Task: estimate the DFT-r2SCAN result for trigonal rubidium thallium bromide RbTl3Br4 in P3m1.
Answer: volume of the conventional unit cell (16 atoms) 636.5 Å³ and volume per atom 39.78 Å³

Task: estimate the r2SCAN+U+rVV10 result for trigonal cesium titanium vanadium bromide Cs2TiVBr6 in P-3m1.
Answer: cell volume V 317.6 Å³ and number of formula units Z 1

Task: estimate the PET-MAD-S 1.6 (machine-learned potential) result for orthorhombic Ag3AsS4 (silver thioarsenate) in Pmn2_1.
Answer: unit cell volume (Z = 2) 356.8 Å³

Q: What does DFT-r2SCAN give for trigonal Sn3SeTe2 in P-3m1?
A: The unit cell volume (6 atoms) is 183.2 Å³.

Task: estimate the rVV10 result for monoclinic lead titanium fluoride Pb2TiF8 in C2/m.
Answer: volume of the conventional unit cell (Z = 2) 357.4 Å³ and volume per atom 16.24 Å³

Task: estimate the DFT-PBEsol result for orthorhombic Ge2Si in Cmc2_1.
Answer: unit-cell volume 525.1 Å³ and number of formula units Z 8

Task: estimate the DFT-r2SCAN result for tetragonal Mg2ReIr4B2As in P4/mbm.
Answer: conventional cell volume (Z = 2) 263.0 Å³ and volume per atom 13.15 Å³

Task: estimate the DFT-r2SCAN result for rhombohedral strontium zinc zirconium nitride Sr2Zn2ZrN4 in R-3m.
Answer: unit-cell volume (hexagonal axes) 374.8 Å³ and number of atoms in the cell 27